Computed values

| Compound | Symmetry | Theory | Heat of formation [eV per atom] |
|---|---|---|---|
| Ca6NiO8 | Fm-3m | r2SCAN | -2.75 |
| nickel chromate | Cmcm | r2SCAN | -1.65 |